{"compound": "PtCu2Zn(100) slab", "space_group": "P4/mmm, #123", "system": "a half layer of CuZn termination above PtCu", "method": "r²SCAN", "surface energy σ [J/m^2]": 1.94}
{"compound": "Pm2Ag(001) slab", "space_group": "P4/mmm, #123", "method": "r²SCAN", "surface energy σ [J/m^2]": 0.91}
{"compound": "Ta35WN18(11-2) slab", "space_group": "Cm, #8", "method": "r²SCAN", "surface energy σ [J/m^2]": 3.10}
{"compound": "Zr2S(100) slab", "space_group": "Pnnm, #58", "method": "r²SCAN", "surface energy σ [J/m^2]": 1.28}
{"compound": "CaMg8Ag4(310) slab", "space_group": "I4/mmm, #139", "method": "r²SCAN", "surface energy σ [J/m^2]": 0.91}
{"compound": "MgVO3", "space_group": "Cmcm", "system": "(110) surface, 14.0 Å film", "method": "r²SCAN", "surface energy σ [J/m^2]": 1.29}
{"compound": "Fe3Ga4(001) slab", "space_group": "C2/m, #12", "system": "2 Ga termination above Fe", "method": "r²SCAN", "surface energy σ [J/m^2]": 1.51}
{"compound": "SrZnO2", "space_group": "Pnma", "system": "(011) surface", "method": "r²SCAN", "surface energy σ [J/m^2]": 1.21}